the Bethe-Salpeter equation (on r²SCAN's bands) run on tetragonal Na2O (space group P42/mnm, no. 136), gap: G0W0 finished: E_b^BSE (lowest singlet exciton) = 0.507 eV, energy spacing from the lowest singlet (S_1) to the first bright excitonic state = 0.000 meV, splitting between the lowest singlet and the first non-dark singlet = 0.000 meV, total oscillator strength f_tot of the first bright exciton = 0.54 per nm³, oscillator strength f of the lowest-energy bright exciton, maximized over light polarization = 1.6 per nm³, exciton singlet–triplet splitting = 52.3 meV
the Bethe-Salpeter equation (on r²SCAN's bands) run on ZnC2PH6F (space group P21/c) finished: E_b^BSE (lowest singlet exciton) = 1.158 eV, first bright exciton energy above S_1 = 0.000 meV, splitting between the lowest singlet and the first non-dark singlet = 0.000 meV, total oscillator strength f_tot of the first bright exciton = 2.35 per nm³, oscillator strength f of the lowest-energy bright exciton, maximized over light polarization = 7.0 per nm³, exciton singlet–triplet splitting = 224.5 meV
the Bethe-Salpeter equation (on r²SCAN's bands) run on Y2W3O12 (space group C2/c), gap: G0W0 finished: E_b^BSE (lowest singlet exciton) = 1.205 eV, first bright exciton energy above S_1 = 125 meV, splitting between the lowest singlet and the first non-dark singlet = 36 meV, total oscillator strength f_tot of the first bright exciton = 0.13 per nm³, oscillator strength f of the lowest-energy bright exciton, maximized over light polarization = 0.4 per nm³, exciton singlet–triplet splitting = 400.5 meV
the Bethe-Salpeter equation (on r²SCAN's bands) run on monoclinic Hg5Cl4 (space group C2/m, no. 12) finished: E_b^BSE (lowest singlet exciton) = 0.374 eV, first bright exciton energy above S_1 = 0.000 meV, splitting between the lowest singlet and the first non-dark singlet = 0.000 meV, total oscillator strength f_tot of the first bright exciton = 4.83 per nm³, oscillator strength f of the lowest-energy bright exciton, maximized over light polarization = 14.5 per nm³
the Bethe-Salpeter equation (on r²SCAN's bands) run on triclinic (C4H5O2N3)(NH3) (space group P1, no. 1) finished: E_b^BSE (lowest singlet exciton) = 1.166 eV, first bright exciton energy above S_1 = 0.000 meV, exciton singlet–triplet splitting = 1852.5 meV
the Bethe-Salpeter equation (on r²SCAN's bands) run on perovskite KZnF3 (space group Pm-3m) finished: E_b^BSE (lowest singlet exciton) = 1.859 eV, splitting between the lowest singlet and the first non-dark singlet = 215 meV, exciton singlet–triplet splitting = 630.5 meV
the Bethe-Salpeter equation (on r²SCAN's bands) run on triclinic Li3Ge4Br11 (space group P-1, no. 2) finished: E_b^BSE (lowest singlet exciton) = 0.456 eV, first bright exciton energy above S_1 = 0.000 meV, splitting between the lowest singlet and the first non-dark singlet = 0.000 meV, total oscillator strength f_tot of the first bright exciton = 1.52 per nm³, oscillator strength f of the lowest-energy bright exciton, maximized over light polarization = 4.6 per nm³, exciton singlet–triplet splitting = 384.6 meV
the Bethe-Salpeter equation (on r²SCAN's bands) run on rhombohedral SiI3 (space group R-3, no. 148) finished: E_b^BSE (lowest singlet exciton) = 1.111 eV, first bright exciton energy above S_1 = 226 meV, total oscillator strength f_tot of the first bright exciton = 0.33 per nm³, exciton singlet–triplet splitting = 336.9 meV
the Bethe-Salpeter equation (on r²SCAN's bands) run on NH4CuCl2 (space group I-4) finished: E_b^BSE (lowest singlet exciton) = 0.614 eV, first bright exciton energy above S_1 = 0.000 meV, total oscillator strength f_tot of the first bright exciton = 0.59 per nm³, exciton singlet–triplet splitting = 167.4 meV
the Bethe-Salpeter equation (on r²SCAN's bands) run on Lu4W3Mo3O24 (space group C2) finished: E_b^BSE (lowest singlet exciton) = 1.185 eV, first bright exciton energy above S_1 = 154 meV, splitting between the lowest singlet and the first non-dark singlet = 23 meV, total oscillator strength f_tot of the first bright exciton = 0.13 per nm³, oscillator strength f of the lowest-energy bright exciton, maximized over light polarization = 0.4 per nm³, exciton singlet–triplet splitting = 358.5 meV
the Bethe-Salpeter equation (on r²SCAN's bands) run on scheelite SrWO4 finished: E_b^BSE (lowest singlet exciton) = 2.009 eV, first bright exciton energy above S_1 = 400 meV, total oscillator strength f_tot of the first bright exciton = 0.44 per nm³, oscillator strength f of the lowest-energy bright exciton, maximized over light polarization = 1.3 per nm³, exciton singlet–triplet splitting = 260.9 meV
the Bethe-Salpeter equation (on r²SCAN's bands) run on cubic Cs2NaRhCl6 (space group Fm-3m, no. 225) finished: E_b^BSE (lowest singlet exciton) = 2.059 eV, exciton singlet–triplet splitting = 416.5 meV